Computed values

Crystal & Symmetry & Case & Theory & Remark & Result & observed \\
\hline
FeRh$_4$Zn$_2$Si & P4/mmm & - & DFT-r2SCAN & - & shear elastic modulus 101 GPa; Young's modulus of elasticity 262 GPa; Poisson's ratio 0.30; mass density 9.99 g cm⁻³; inverse volume compressibility 221 GPa; Ranganathan–Ostoja-Starzewski anisotropy index 0.06 & - \\
α-quartz SiO$_2$ & - & Hf-K pair (Hf$_{Si}$–K$_{i}$) & DFT-HSE06 & shallow levels aren't counted & max. stable charge state 1 e & - \\
CaF$_2$ & Fm-3m & - & vdW-DF2 & - & unit-cell parameter a 5.543 angstrom & a = 5.46 Å (cubic) \\
Hg$_3$TeSe$_2$ & Cc & - & r2SCAN with spin–orbit coupling & The undoped crystal's own electrons and holes change the coefficient by 10 μV/K or more up to 10¹⁹ per cm³ at 300 K, up to 10²⁰ at 600 K and up to 10²⁰ at 900 K, and the second set's often at heavier doping and lower temperature too. Those values, of which some even have their sign reversed, hang on the gap, and on giving electrons and holes the same relaxation time. r2SCAN can close a real gap. HSE06 gives these bands a gap of 0.01 eV & undoped electrical conductivity over relaxation time along the third principal axis at room temperature 0.69 ×10¹⁸ per Ω m s; undoped electrical conductivity over relaxation time along the third principal axis at 600 K 2.0 ×10¹⁸ per Ω m s; undoped electrical conductivity over relaxation time along the third principal axis at 900 K 3.6 ×10¹⁸ per Ω m s & - \\
Rb2GeOSe2 & C2/m & - & r2SCAN+rVV10 & - & distance to the convex hull 34 meV per atom; energy of cohesion 3.67 eV per atom; mass density 3.87 g cm⁻³ & - \\
MgGa$_2$SiN$_4$ & Pmn2$_1$ & temperature: 300, carriers: electrons, doping: 19 & AMSET in r2SCAN with spin-orbit coupling & - & electron mobility at room temperature (AMSET) 639 cm2/V·s; n-type Seebeck coefficient S (10¹⁹ cm⁻³, 300 K, AMSET) -133 μV K⁻¹; n-type PF_max at room temperature calculated with AMSET 5.7 μW/(cm K²) & - \\
AlN(10-10) (P6$_3$mc) on top of SrCaSi(100) (Pnma) & - & - & r2SCAN+rVV10 & - & work of separation per unit area 1.69 J m⁻²; shortest interfacial contact distance 2.38 angstrom; dipole-induced potential shift at the interface 1.26 eV & - \\
CaTiTeO$_6$ & P312 & N-for-O substitution (N$_{O}$) & DFT-HSE06 & - & (+/0) defect level above the top of the valence band 1.37 eV; (+/0) defect level below the bottom of the conduction band 2.93 eV; (0/-) defect level above the top of the valence band 2.55 eV; (0/-) defect level below the bottom of the conduction band 1.74 eV & - \\
Cs3H5Mn & I4/mcm & - & DFT-r2SCAN & - & valence-band separation E$_{v1}$ − E$_{v2}$ within the VBM spin channel 0.24 eV & - \\
Ta2Ni9Cu & P4/mmm & - & DFT-r2SCAN & - & shear elastic modulus 100 GPa; Young's modulus of elasticity 261 GPa & - \\
LiFeAlH$_6$ & R3 & - & DFT-r2SCAN & - & net magnetic moment μ 0.0 μB per atom & - \\
P63/mmc AlTi4N3(0001) on P-3m1 Ge2Sb2Te5(0001) & - & - & r2SCAN+rVV10 & - & shortest interfacial contact distance 2.64 angstrom; dipole-induced potential shift at the interface 0.692 eV & - \\
Y$_6$C$_2$PSe$_3$ & C2/m & (100)-oriented surface, Y termination above PSe & DFT-r2SCAN & - & electron work function 3.0 eV & - \\
Rb$_5$InI$_6$ & C2/m & - & r2SCAN+rVV10 & - & average net Bader charge per Rb atom 0.82 e; average net Bader charge per In atom 0.65 e; average net Bader charge per I atom -0.79 e & - \\
hexagonal NiSe & - & - & DFT-r2SCAN & - & pressure coefficient dω/dp of the highest optical phonon 4.0 cm-1/GPa; −∂ln ν/∂ln V for the topmost phonon mode 1.81; minimum mode Grüneisen parameter γ$_{min}$ (ω ≥ 50 cm-1) 1.37; bulk modulus of elasticity 95 GPa & - \\
AlB$_2$ & P6/mmm & - & r2SCAN+SOC & - & N(E) within ~0.4 eV of E$_F$ 0.121 states/eV per atom & - \\